1. tetragonal SeTa2 (space group P4/ncc): r2SCAN+rVV10 unit-cell volume (Z = 20) 1176 Å³
2. Janus SnSSe (space group P3m1): LDA unit-cell volume 69.07 Å³, number of atoms in the cell 3, volume per atom 23.02 Å³
3. tetragonal MnO4Sn (space group I-4m2): r2SCAN+U unit-cell volume 144.6 Å³, number of atoms in the cell 12
4. tetragonal AsCoHNd (space group P4/nmm): r²SCAN unit-cell volume (8 atoms) 121.8 Å³, volume per atom 15.22 Å³
5. BaCuZnAl (space group R3m): PBEsol+D3(BJ) unit-cell volume (hexagonal axes) 267.7 Å³, number of formula units Z 3
6. CaNi2Cd (space group R-3m): HSE unit-cell volume (hexagonal axes) 235.4 Å³, number of atoms in the cell 12
7. rhombohedral Hf3S8Sn (space group R-3m): GGA-PBEsol unit-cell volume (hexagonal axes) 809.0 Å³, number of atoms in the cell 36
8. HfZr3 (space group Pm-3m): r2SCAN+rVV10 unit-cell volume 91.44 Å³, number of formula units Z 1
9. tetragonal Al4Cu3Ti7 (space group P4mm): EAM (force field) unit-cell volume 227.0 Å³, number of formula units Z 1
10. TiRhPtPd (space group P-1): HSE unit-cell volume 57.54 Å³, number of atoms in the cell 4
11. orthorhombic KOH·2H2O (space group Imma): r2SCAN+rVV10 unit-cell volume 312.5 Å³, number of atoms in the cell 36
12. rhombohedral BaSiZn2 (space group R-3m): r2SCAN+rVV10 unit-cell volume (hexagonal axes) 277.5 Å³, number of formula units Z 3
13. hexagonal MoNi2 (space group P6/mmm): EAM (force field) unit-cell volume (3 atoms) 39.42 Å³
14. PbCdSe2 (space group R3m): MACE-MPA-0 (machine-learned potential) unit-cell volume (hexagonal axes, 24 atoms) 837.2 Å³, volume per atom 34.88 Å³
15. cubic Bi3La3O11 (space group Pn-3): r²SCAN unit-cell volume 1017 Å³, number of formula units Z 4
16. tetragonal F2LiLuO (space group P4/nmm): r²SCAN unit-cell volume (Z = 4) 220.4 Å³
17. monoclinic AsK3Nb2Se11 (space group Cc): vdW-DF2 unit-cell volume (68 atoms) 2116 Å³
18. Si(OH)2F2 (space group P21/c): r2SCAN+rVV10 unit-cell volume 106.0 Å³, number of formula units Z 2, volume per atom 7.570 Å³
19. tetragonal AgAl2Mn (space group P4/mmm): LDA unit-cell volume 55.29 Å³, number of atoms in the cell 4
20. orthorhombic CrScTe4 (space group Imma): r2SCAN+rVV10 unit-cell volume 681.6 Å³, number of atoms in the cell 24
21. ZnHg3Te4 (space group Amm2): LDA unit-cell volume 506.3 Å³, number of formula units Z 2, volume per atom 31.65 Å³
22. rock-salt AsZr: r2SCAN+rVV10 unit-cell volume 161.3 Å³, number of formula units Z 4
23. hexagonal Ag3Ca3P2Sb (space group P-62m): PET-MAD-S 1.6 (machine-learned potential) unit-cell volume 389.0 Å³, number of formula units Z 2
24. monoclinic Bi3S2SbTe4 (space group Pm): rVV10 unit-cell volume (10 atoms) 324.0 Å³